{"compound": "Au3Cu2", "space_group": "R-3m", "method": "SevenNet-l3i5 (machine-learned potential)", "volume of the unit cell (hexagonal axes) [Å³]": 238.2, "number of formula units Z": 3}